Simulation summary

| compound | space group | theory | result |
|---|---|---|---|
| YFe2Al2C | P4/mmm | DFT (r2SCAN) | average QTAIM atomic volume of Y 15.4 Å^3; average QTAIM atomic volume of Fe 15.8 Å^3; average QTAIM atomic volume of Al 13.3 Å^3; average QTAIM atomic volume of C 11.4 Å^3 |
| MnRh6Zn5 | Cmmm | DFT (r2SCAN) | average QTAIM atomic volume of Mn 9.9 Å^3; average QTAIM atomic volume of Rh 16.3 Å^3; average QTAIM atomic volume of Zn 10.5 Å^3 |
| Y4ZnAl12 | Im-3m | DFT (r2SCAN) | average QTAIM atomic volume of Y 16.3 Å^3; average QTAIM atomic volume of Zn 23.7 Å^3; average QTAIM atomic volume of Al 19.7 Å^3 |
| LaAuCd | P-62m | DFT (r2SCAN) | average QTAIM atomic volume of La 23.1 Å^3; average QTAIM atomic volume of Au 28.8 Å^3; average QTAIM atomic volume of Cd 23.7 Å^3 |
| Ag3CuSb3Se8 | R-3m | DFT (r2SCAN) | average QTAIM atomic volume of Ag 19.0 Å^3; average QTAIM atomic volume of Cu 12.3 Å^3; average QTAIM atomic volume of Sb 21.5 Å^3; average QTAIM atomic volume of Se 27.5 Å^3 |
| Ra2MgPoO6 | Fm-3m | DFT (r2SCAN) | average QTAIM atomic volume of Ra 24.6 Å^3; average QTAIM atomic volume of Mg 5.0 Å^3; average QTAIM atomic volume of Po 11.4 Å^3; average QTAIM atomic volume of O 14.0 Å^3 |
| CsNaSnI6 | P312 | r²SCAN+rVV10 | average QTAIM atomic volume of Cs 41.0 Å^3; average QTAIM atomic volume of Na 9.8 Å^3; average QTAIM atomic volume of Sn 18.0 Å^3; average QTAIM atomic volume of I 53.8 Å^3 |
| SrGeSe2 | Pmn2_1 | r²SCAN+rVV10 | average QTAIM atomic volume of Sr 19.0 Å^3; average QTAIM atomic volume of Ge 21.3 Å^3; average QTAIM atomic volume of Se 34.5 Å^3 |